Calculated properties

compound, symmetry, functional, result
Mn1 Pb1 S2, "C2/m, no. 12", PET-OMat-S (machine-learned potential), conventional cell volume (8 atoms) 174.9 Å³
Se6 Ta2 V1, "P3̄1m, no. 162", r2SCAN+rVV10, conventional cell volume 200.2 Å³; number of atoms in the cell 9
Ge3 Mo1 Pd3 Ti2, "Amm2, no. 38", r2SCAN+SOC, conventional cell volume 277.2 Å³; number of formula units Z 2
KMgPO4·6H2O, P21, r2SCAN+rVV10, conventional cell volume (50 atoms) 453.0 Å³; volume per atom 9.060 Å³